SrRh4Zn8 (I4/mmm) was studied in r2SCAN meta-GGA, where its theoretical band-gap energy equals 0.00 eV.